Computed values

Ti7Nb8SnC16 (P-1) by DFT-r2SCAN → conventional cell volume 348.8 Å³, number of formula units Z 1
CdZnO2 (P-4m2) by PET-OMAD-S (machine-learned potential) → volume of the conventional unit cell 55.20 Å³, number of formula units Z 1, volume per atom 13.80 Å³
Cs2PbGeBr6 (P4/mmm) by DFT-PBE → unit-cell volume 796.4 Å³, number of formula units Z 2
Fe4PbMn3O12 (Immm) by PBE+U → unit cell volume 433.2 Å³, number of atoms in the cell 40, volume per atom 10.83 Å³
Pb2SnCd2Se5 (R3m) by PW91 → volume of the conventional unit cell (hexagonal axes, 30 atoms) 807.1 Å³, volume per atom 26.90 Å³
low-temperature phase MnBi (P63/mmc) by PET-OMat-S (machine-learned potential) (remark: doubtful: it relaxed to a cell whose proportions differ from the given one's by over 8%) → cell volume (Z = 2) 92.63 Å³
TiSi (Cmmm) by DFT-r2SCAN → conventional cell volume 57.49 Å³, number of atoms in the cell 4
Li4Sr3Sn2N6 (C2/m) by SevenNet-0 (machine-learned potential) → cell volume (Z = 2) 444.5 Å³
VFe2B4 (Immm) by DFT-r2SCAN → unit-cell volume 111.6 Å³, number of formula units Z 2, volume per atom 7.970 Å³
Al3BAs4 (R3m) by r2SCAN+rVV10 → unit cell volume (hexagonal axes) 492.8 Å³, number of atoms in the cell 24
Sr4SbAsO (I4mm) by r2SCAN+rVV10 → unit cell volume (Z = 2) 404.9 Å³, volume per atom 28.92 Å³
B2 TiOs (Pm-3m) by PBE0 → volume of the unit cell 29.02 Å³, number of atoms in the cell 2
Ca2HfTaSb4 (P2/m) by MACE-MPA-0 (machine-learned potential) → cell volume V 216.2 Å³, number of formula units Z 1
Sr2HfO4 (Pbam) by PET-OMAD-S (machine-learned potential) → volume of the conventional unit cell (Z = 2) 203.4 Å³
3R-NbSe2 (R3m) by r2SCAN+rVV10 → volume of the conventional unit cell (hexagonal axes) 200.2 Å³, number of formula units Z 3
A15 Nb3Os by WC → unit cell volume (Z = 2) 133.6 Å³, volume per atom 16.70 Å³